Simulation summary

Bi2S3Sb2 (space group No. 166), holes | r2SCAN with spin–orbit coupling (remark: The undoped crystal's own electrons and holes change the coefficient by 10 μV/K or more up to 10¹⁸ per cm³ at 300 K, up to 10²⁰ at 600 K and up to 10²⁰ at 900 K, and the second set's often at heavier doping and lower temperature too. Those values, of which some even have their sign reversed, hang on the gap, and on giving electrons and holes the same relaxation time. r2SCAN usually makes a gap too narrow. HSE06 gives these bands a gap of 0.20 eV) | Seebeck coefficient at 600 K (doping 1e+18 per cm³) -11 μV/K | Seebeck coefficient at 600 K (doping 1e+19 per cm³) 91 μV/K | Seebeck coefficient at 600 K (doping 1e+20 per cm³) 180 μV/K | Seebeck coefficient at 600 K (doping 1e+21 per cm³) 45 μV/K